1. BaSn(BO3)2 (R-3): r2SCAN, quasi-harmonic to first order, at constant pressure r2SCAN-calculated heat capacity Cp at 300 K 162 J/(mol K)
2. Mg2Ir5B2As (P4/mbm): PBEsol, quasi-harmonic to first order, at constant pressure, with the electrons' part, if any heat capacity at constant pressure at 300 K by PBEsol 223 J/(mol K)
3. beta′-CuZn: GGA-PBEsol mean linear expansion coefficient α at 300 K 17.80 10⁻⁶/K, mean Gruneisen parameter ⟨γ⟩ (300 K) 2.313, C_p(300 K) 49.60 J/(mol K), S_298.15 72.20 J/(mol K) [measured: heat capacity 49.2 J/(mol K) (298 K)]
4. KLiTe (P4/nmm): GGA-PBEsol lowest Γ-point phonon frequency excluding acoustic modes (imaginary reported as negative) 68.48 cm-1, mean linear expansion coefficient α at 300 K 29.01 10⁻⁶/K, linear thermal expansion coefficient perpendicular to the c axis at 300 K 29.48 10⁻⁶/K, linear thermal expansivity along c at 300 K 28.09 10⁻⁶/K, mean Gruneisen parameter ⟨γ⟩ (300 K) 1.385, C_p(300 K) 72.87 J/(mol K)
5. Ti3AlC (Pm-3m): GGA-PBEsol mean linear expansion coefficient α at 300 K 6.118 10⁻⁶/K, mean Gruneisen parameter ⟨γ⟩ (300 K) 1.244, C_p(300 K) 103.80 J/(mol K), S_298.15 107.65 J/(mol K)
6. Cu3Mo2O9 (P-1): harmonic phonons (r2SCAN, with PBEsol+U's Born charges) ratio of upper to lower edge energy of the lowest-energy phonon gap with the r2SCAN meta-GGA (taken as 1 if gapless) 1.02, max. phonon freq. (r2SCAN) 977 cm-1, frequency of the lowest-lying optic mode at the Brillouin-zone centre (r²SCAN, imaginary taken as negative) 46 cm-1, constant-volume heat capacity at 298 K (r2SCAN, harmonic approximation) 263 J/(mol K)
7. Ge3C (P-4m2): GGA-PBEsol lowest Γ-point phonon frequency excluding acoustic modes (imaginary reported as negative) 96.86 cm-1, mean linear expansion coefficient α at 300 K 5.782 10⁻⁶/K, mean Gruneisen parameter ⟨γ⟩ (300 K) 0.846, C_p(300 K) 84.80 J/(mol K), S_298.15 100.04 J/(mol K)
8. akimotoite (MgSiO3) (R-3), at 6 GPa: GGA-PBEsol S_298.15 51.90 J/(mol K) [measured: MgSiO3 (akimotoite, R-3) at ambient pressure: standard entropy 54.013 J/(mol K) (298 K)]
9. In4As3Sb (P3m1): GGA-PBEsol lowest Γ-point phonon frequency excluding acoustic modes (imaginary reported as negative) 27.45 cm-1, mean linear expansion coefficient α at 300 K 4.496 10⁻⁶/K, linear thermal expansion coefficient perpendicular to the c axis at 300 K 4.378 10⁻⁶/K, linear thermal expansivity along c at 300 K 4.730 10⁻⁶/K, mean Gruneisen parameter ⟨γ⟩ (300 K) 0.516, C_p(300 K) 191.68 J/(mol K)
10. L21 YAu2In: GGA-PBEsol lowest Γ-point phonon frequency excluding acoustic modes (imaginary reported as negative) 69.39 cm-1, mean linear expansion coefficient α at 300 K 15.29 10⁻⁶/K, mean Gruneisen parameter ⟨γ⟩ (300 K) 2.426, C_p(300 K) 102.16 J/(mol K), S_298.15 196.92 J/(mol K)
11. Ba2Si (Pnma): PET-OMAD-S (machine-learned potential) lowest Γ-point phonon frequency excluding acoustic modes (imaginary reported as negative) 40.26 cm-1, mean linear expansion coefficient α at 300 K 18.64 10⁻⁶/K, mean Gruneisen parameter ⟨γ⟩ (300 K) 1.157, C_p(300 K) 74.31 J/(mol K), S_298.15 141.15 J/(mol K)
12. B3N2P (I-4m2): GGA-PBEsol lowest Γ-point phonon frequency excluding acoustic modes (imaginary reported as negative) 349.7 cm-1, mean linear expansion coefficient α at 300 K 2.674 10⁻⁶/K, linear thermal expansion coefficient perpendicular to the c axis at 300 K 2.683 10⁻⁶/K, linear thermal expansivity along c at 300 K 2.656 10⁻⁶/K, mean Gruneisen parameter ⟨γ⟩ (300 K) 0.879, C_p(300 K) 69.00 J/(mol K)
13. wurtzite ZnS, external pressure of 10 GPa: PET-OMAD-S (machine-learned potential) lowest Γ-point phonon frequency excluding acoustic modes (imaginary reported as negative) 55.29 cm-1, mean linear expansion coefficient α at 300 K 1.794 10⁻⁶/K, linear thermal expansion coefficient perpendicular to the c axis at 300 K -1.750 10⁻⁶/K, linear thermal expansivity along c at 300 K 8.883 10⁻⁶/K, mean Gruneisen parameter ⟨γ⟩ (300 K) 0.311, C_p(300 K) 43.50 J/(mol K) [measured: ZnS (phase not stated) at ambient pressure: Grüneisen parameter 0.75 (high-temperature value, thermal expansion), heat capacity 11 cal/(mol K); ZnS (wurtzite 2H, P63mc) at ambient pressure: linear thermal expansion coefficient 6.2 10⁻⁶/K (298 K, average coefficient)]
14. fluorite CaF2: r2SCAN, harmonic ratio of upper to lower edge energy of the lowest-energy phonon gap with the r2SCAN meta-GGA (taken as 1 if gapless) 1, r2SCAN zero-point vibrational energy 48.2 meV per atom, DFT (r2SCAN) vibrational entropy at T = 298 K 67.8 J/(mol K) [measured: standard entropy 68.9 J/(mol K) (fluorite, 298.15 K)]
15. AlInP2 (P-4m2): PET-OMAD-S (machine-learned potential) mean linear expansion coefficient α at 300 K 3.403 10⁻⁶/K, mean Gruneisen parameter ⟨γ⟩ (300 K) 0.473, C_p(300 K) 87.12 J/(mol K), S_298.15 108.88 J/(mol K)
16. Te2Cl (C2/m): a learned potential, harmonic, on a structure that the potential relaxed and DFT didn't edge ratio ν_high/ν_low of the lowest-lying vibrational band gap predicted by an ML potential (1 for a gapless spectrum) 1, zero-point vibrational energy (ZPVE) from a machine-learning interatomic potential 19.8 meV per atom, vibrational contribution to the entropy at T = 298 K (ML potential) 136.5 J/(mol K)